{"formula": "rhombohedral InHo3Pb4O14", "sg": "R-3m", "xc": "DFT-r2SCAN", "cell volume (hexagonal axes, 66 atoms) [Å³]": 894.3}